DFT results

Within HSE06, AgLu2Mg [Fm-3m] is found to have a density of states within about 0.2 eV of the Fermi level of 0.566 states/eV per atom, a mean Fermi velocity of 6.153 10⁵ m/s, a shear modulus (Hill average) of 30.36 GPa, a Young's modulus (Hill average) of 77.28 GPa, an elastic constant C11 of 80.52 GPa and an elastic constant C12 of 44.78 GPa.
Within MS-B86bl, Ni3PtSi4Zr2 [P-4m2] is found to have a density of states within about 0.4 eV of the Fermi level of 0.450 states/eV per atom.
Within HSE06, MnO6ScW [P42nm] is found to have a computed band gap of 2.79 eV.
AsBrI6Mg2 [P-1] was studied in the Bethe-Salpeter equation (on r²SCAN's bands), where its binding energy of the lowest singlet exciton by the Bethe-Salpeter equation equals 0.915 eV, its height of the first bright exciton above the lowest singlet equals 179 meV, its separation of the lowest singlet from the first that isn't dark equals 34 meV, its total oscillator strength of the first bright exciton equals 0.60 per nm³, its best-polarised oscillator strength of the first bright exciton equals 1.8 per nm³ and its height of the lowest singlet exciton above the lowest triplet equals 505.5 meV.